DFT results

crystal	space group	theory	remark	bulk modulus [GPa]
RaLaFe2O5	P4/mmm	r2SCAN+U	-	130
rhombohedral CsCd(NO2)3	No. 146	r²SCAN	-	35
triclinic Y2Te5O13	No. 2	r²SCAN	-	38
monoclinic In2AlTe3	No. 12	SevenNet-l3i5+D3(BJ) (machine-learned potential)	-	22
hexagonal LaTeF	No. 187	PET-OMAD-S (machine-learned potential)	-	46
monoclinic BaSiSe3	No. 12	PET-MAD-S 1.6 (machine-learned potential)	-	27
trigonal Mg6Ir2Pt	No. 164	r²SCAN	-	96
TiPdAl	P63/mmc	EAM (force field)	-	93
tetragonal Hf2ZrInN	No. 123	r²SCAN	-	151
Ti2Cr2AlC3 MAX phase	-	GGA-PBEsol	-	202
orthorhombic CsSiB3O7	No. 33	r²SCAN	-	31
orthorhombic NbFeP	No. 62	r²SCAN	-	265
monoclinic Rh2GeSi	No. 11	r²SCAN	-	187
monoclinic Y3Pd2Ge4	No. 12	r²SCAN	-	103
monoclinic NaAl(AsO4)F	No. 15	r²SCAN	-	106
Rh4PtSi2	R-3m	MACE-MPA-0 (machine-learned potential)	-	203
orthorhombic FeCo5Al6	No. 65	SevenNet-0 (machine-learned potential)	-	194
tetragonal ScMg4Zn5	No. 123	r²SCAN	-	61
Fe6NO	R-3	PET-OMat-S (machine-learned potential)	-	75
monoclinic InTeI	No. 14	r2SCAN+rVV10	-	15
monoclinic BaMg11Au	No. 12	r²SCAN	-	39
monoclinic La2YZrAs4	No. 10	r2SCAN+rVV10	-	88
TiV3O8	Cc	r2SCAN+U	-	170
Sc6P2S	P21/c	r²SCAN	-	79
CuInSnS4 thiospinel	No. 74	r²SCAN	-	78
tetragonal Ti8PdAg3	No. 123	r²SCAN	-	127
tetragonal Zr4RhGa	No. 97	r²SCAN	-	126
trigonal WAlGe	No. 153	r²SCAN	-	191
tetragonal Ti8AlC4	No. 87	r²SCAN	-	154
triclinic Sc2Te3	No. 2	r2SCAN+rVV10	-	42
monoclinic Sr3Al2O6	No. 14	r2SCAN+rVV10	-	59
monoclinic SrCa2TeSe2	No. 8	GGA-PBEsol	doubtful: it relaxed to a cell whose proportions differ from the given one's by over 8%	45